formula  symmetry  theory  result
monoclinic Ti-Bi compound Ti7Bi3  C2/m  DFT-r2SCAN  Fermi-level density of states g(EF) in the presence of SOC 0.71 per eV per atom
monoclinic Ca-Ru-Sn compound Ca4RuSn  C2/c  DFT-r2SCAN  Fermi-level density of states g(EF) in the presence of SOC 0.51 per eV per atom
tetragonal Ti-V-Pt compound TiV2Pt  P42/mmc  DFT-r2SCAN  Fermi-level density of states g(EF) in the presence of SOC 0.74 per eV per atom; atomisation energy per atom including spin-orbit effects 5.34 eV atom⁻¹
tetragonal Ag2AuSiS4  I-42m  DFT-r2SCAN  Fermi-level density of states g(EF) in the presence of SOC 0.76 per eV per atom
cubic Ba-Pt-Ga compound BaPtGa  P213  DFT-r2SCAN  Fermi-level density of states g(EF) in the presence of SOC 0.62 per eV per atom
triclinic Ni-Pt compound Ni3Pt7  P-1  DFT-r2SCAN  Fermi-level density of states g(EF) in the presence of SOC 1.01 per eV per atom; atomisation energy per atom including spin-orbit effects 5.04 eV atom⁻¹
orthorhombic Sr-Al-Sn compound Sr3AlSn2  Pnma  DFT-r2SCAN  Fermi-level density of states g(EF) in the presence of SOC 0.18 per eV per atom
trigonal WMo3Te2Se4S2  P3m1  r2SCAN+rVV10  Fermi-level density of states g(EF) in the presence of SOC 0.08 per eV per atom
La5Sn2Si  Pbam  DFT-r2SCAN  Fermi-level density of states g(EF) in the presence of SOC 0.54 per eV per atom
tetragonal Nb-W-Ir compound NbW2Ir3  P4/mmm  DFT-r2SCAN  Fermi-level density of states g(EF) in the presence of SOC 0.55 per eV per atom; atomisation energy per atom including spin-orbit effects 7.17 eV atom⁻¹
tetragonal Mo-Fe-Ir compound MoFe3Ir12  P4/mmm  DFT-r2SCAN  Fermi-level density of states g(EF) in the presence of SOC 0.80 per eV per atom
hexagonal U-Co-Ga compound UCoGa  P-62m  DFT-r2SCAN  Fermi-level density of states g(EF) in the presence of SOC 0.69 per eV per atom
Hf3NiPt2Zn3  P-62m  DFT-r2SCAN  Fermi-level density of states g(EF) in the presence of SOC 0.53 per eV per atom; atomisation energy per atom including spin-orbit effects 4.88 eV atom⁻¹
monoclinic bismuth aluminum oxide (Bi5Al2O12)  C2/m  DFT-r2SCAN  Fermi-level density of states g(EF) in the presence of SOC 0.31 per eV per atom
Nb2IrB2  Immm  DFT-r2SCAN  Fermi-level density of states g(EF) in the presence of SOC 0.52 per eV per atom; atomisation energy per atom including spin-orbit effects 7.05 eV atom⁻¹
orthorhombic Ba-Pt-Al compound BaPt3Al5  Cmcm  DFT-r2SCAN  Fermi-level density of states g(EF) in the presence of SOC 0.37 per eV per atom
monoclinic nickel gold germanide (Ni4Au2Ge7)  C2/m  DFT-r2SCAN  Fermi-level density of states g(EF) in the presence of SOC 0.29 per eV per atom
orthorhombic Ca-Ir-Ga compound Ca2Ir3Ga5  Ibam  DFT-r2SCAN  Fermi-level density of states g(EF) in the presence of SOC 0.46 per eV per atom
orthorhombic Ir-Pd-Al compound IrPd5Al6  Immm  DFT-r2SCAN  Fermi-level density of states g(EF) in the presence of SOC 0.36 per eV per atom
SbHBrCl6  P1  r2SCAN+rVV10  Fermi-level density of states g(EF) in the presence of SOC 0.23 per eV per atom
rhombohedral palladium iridium telluride (PdIrTe6)  R-3  r2SCAN+rVV10  Fermi-level density of states g(EF) in the presence of SOC 0.48 per eV per atom
orthorhombic Ta2NiSe5 (tantalum nickel selenide)  Cmcm  r2SCAN+rVV10  Fermi-level density of states g(EF) in the presence of SOC 0.18 per eV per atom
LaPt3Al2  Cmcm  DFT-r2SCAN  Fermi-level density of states g(EF) in the presence of SOC 0.50 per eV per atom; atomisation energy per atom including spin-orbit effects 5.54 eV atom⁻¹
tetragonal W-Mo-Cr compound W3MoCr4  P4/mmm  DFT-r2SCAN  Fermi-level density of states g(EF) in the presence of SOC 0.44 per eV per atom
YAuZn  P-62m  DFT-r2SCAN  Fermi-level density of states g(EF) in the presence of SOC 0.57 per eV per atom
tetragonal Sc-Hf-Zr-Rh compound ScHfZrRh  P4mm  DFT-r2SCAN  Fermi-level density of states g(EF) in the presence of SOC 0.80 per eV per atom; atomisation energy per atom including spin-orbit effects 5.71 eV atom⁻¹
tetragonal Hf-Mn-Pt compound HfMnPt6  P4/mmm  DFT-r2SCAN  Fermi-level density of states g(EF) in the presence of SOC 0.69 per eV per atom; atomisation energy per atom including spin-orbit effects 5.83 eV atom⁻¹
monoclinic barium gold antimonide (Ba2AuSb2)  C2/m  r2SCAN+rVV10  Fermi-level density of states g(EF) in the presence of SOC 0.05 per eV per atom
α-pentatantalum trisilicide  I4/mcm  DFT-r2SCAN  Fermi-level density of states g(EF) in the presence of SOC 0.35 per eV per atom; atomisation energy per atom including spin-orbit effects 7.12 eV atom⁻¹
hexagonal Mn-Cu-Au compound MnCu3Au3  P63/m  DFT-r2SCAN  Fermi-level density of states g(EF) in the presence of SOC 0.32 per eV per atom
La2Ir2Ag  Immm  DFT-r2SCAN  Fermi-level density of states g(EF) in the presence of SOC 0.64 per eV per atom
orthorhombic rubidium platinum rhodium sulfide (Rb2PtRh2S4)  Fmmm  DFT-r2SCAN  Fermi-level density of states g(EF) in the presence of SOC 0.31 per eV per atom; atomisation energy per atom including spin-orbit effects 4.02 eV atom⁻¹